According to r2SCAN, orthorhombic Sr₂ScGaO₅ has a cell volume V of 510.1 Å³ and a number of formula units Z of 4.
According to r2SCAN, Cr1 Ir6 Pd1 in P4/mmm has a unit cell volume (8 atoms) of 113.0 Å³ and a volume per atom of 14.13 Å³.
At the r2SCAN+D4 level, ordered AlP₀.₇₅As₀.₂₅ in Amm2 shows a cell volume V of 334.6 Å³ and a number of atoms in the cell of 16.
According to SevenNet-l3i5 (machine-learned potential), MoCoIr in Imma has a unit cell volume of 165.2 Å³, a number of formula units Z of 4 and a volume per atom of 13.76 Å³.
At the r2SCAN level, Mg2 N5 Ti3 in I4₁/a shows a volume of the conventional unit cell (Z = 8) of 768.0 Å³.
At the r2SCAN level, La2Zn2CdGa2 in C2/m shows a volume of the unit cell (Z = 2) of 314.9 Å³.
According to rVV10, Ag1 Br1 Cl1 in P2₁/m has a conventional cell volume (6 atoms) of 157.8 Å³.
At the r2SCAN+rVV10 level, Li3 Sb1 Se4 in I4̄2m shows a unit cell volume of 397.1 Å³ and a number of atoms in the cell of 16.
According to r2SCAN, Co3Sn2AgIn2 in R3m has a unit cell volume (hexagonal axes, 24 atoms) of 419.0 Å³.
At the r2SCAN+rVV10 level, Fe4 Ni1 Pt1 in P6/mmm (remark: doubtful) shows a unit cell volume (6 atoms) of 73.67 Å³.
At the r2SCAN+rVV10 level, NbAl2C3 in P63/mmc shows a cell volume of 541.9 Å³, a number of formula units Z of 8 and a volume per atom of 11.29 Å³.
According to MACE-MPA-0 (machine-learned potential), Nb1 Pd2 Zr3 in P4/mmm has a unit-cell volume (6 atoms) of 116.9 Å³.
At the PBE+D3 level, KYbW2O8 in C2/c shows a cell volume V (Z = 4) of 633.6 Å³.
At the PBE level, Cs1 Ir1 Se2 in R3̄m shows a volume of the unit cell (hexagonal axes) of 311.6 Å³, a number of formula units Z of 3 and a volume per atom of 25.97 Å³.
At the revTPSS level, La1 Ru1 Sn3 in I4mm shows a volume of the unit cell of 245.8 Å³, a number of formula units Z of 2 and a volume per atom of 24.58 Å³.
At the r2SCAN+rVV10 level, rocksalt CrN in Fm3̄m (remark: not the ground state) shows a unit cell volume (Z = 4) of 72.94 Å³ and a volume per atom of 9.117 Å³.
At the MACE-MPA-0 (machine-learned potential) level, Al1 Cu1 in P4/mmm shows a unit cell volume of 26.88 Å³ and a number of formula units Z of 1.
At the SCAN+rVV10 level, B1 C4 Cu1 N4 in P4̄3m shows a cell volume V (10 atoms) of 153.8 Å³.
At the r2SCAN+rVV10 level, CsNaCoI4 in Pnma shows a unit cell volume (Z = 4) of 1186 Å³ and a volume per atom of 42.35 Å³.
At the mBEEF level, Al1 N1 Zr6 in R3̄ shows a volume of the unit cell (hexagonal axes) of 473.7 Å³ and a number of atoms in the cell of 24.
At the PET-OMat-S (machine-learned potential) level, Ni1 Rh1 Zn2 in P4/mmm shows a unit cell volume (Z = 1) of 52.05 Å³ and a volume per atom of 13.01 Å³.
At the PET-OMat-S (machine-learned potential) level, Hf3 N4 Nb1 in Fmmm shows a unit cell volume of 737.4 Å³ and a number of atoms in the cell of 64.
According to LDA, As1 B1 Ga2 Sb2 in Imm2 has a unit-cell volume (12 atoms) of 266.4 Å³ and a volume per atom of 22.20 Å³.
At the LDA level, Ga2 O3 in Pbcn shows a conventional cell volume (Z = 4) of 186.2 Å³.
According to CHGNet 0.3.0 (machine-learned potential), Na2 O6 Ti1 W1 in R3 has a unit cell volume (hexagonal axes) of 351.7 Å³ and a number of formula units Z of 3.
At the r2SCAN+rVV10 level, Be4 Mg1 S2 Se3 in Cmc2₁ shows a conventional cell volume (40 atoms) of 700.8 Å³ and a volume per atom of 17.52 Å³.
According to r2SCAN+rVV10, Cs2 I6 Li1 Lu1 in Fm3̄m has a volume of the conventional unit cell of 1634 Å³ and a number of formula units Z of 4.
At the PBEsol level, Ca2 Nb1 O6 Sc1 in I4/m shows a cell volume V (20 atoms) of 244.0 Å³.
At the SevenNet-0 (machine-learned potential) level, Ir1 Mn2 O4 in P2/m shows a cell volume of 83.22 Å³, a number of atoms in the cell of 7 and a volume per atom of 11.89 Å³.
At the PBE level, rocksalt HfC shows a unit-cell volume of 100.7 Å³ and a number of formula units Z of 4.
According to r2SCAN, Au1 Rb1 Se1 in Cmcm has a unit cell volume (Z = 4) of 395.3 Å³ and a volume per atom of 32.94 Å³.
According to r2SCAN, Ba6 Bi1 Pt3 in P2₁/m has a unit cell volume (20 atoms) of 780.0 Å³.